Crystal  Symmetry  Method  Result
HfU$_{2}$  P6/mmm  r2SCAN meta-GGA  cell volume 60.95 Å³; number of formula units Z 1
SnTeSe4  C2/m  PET-OMat-S+D3(BJ) (machine-learned potential)  cell volume 315.2 Å³; number of formula units Z 2; volume per atom 26.27 Å³
CoPtSi4  P4/mmm  DFT (PBEsol)  cell volume 84.46 Å³; number of formula units Z 1
InCs$_{2}$Br$_{3}$Cl$_{2}$  Cm  SG4  cell volume (16 atoms) 640.0 Å³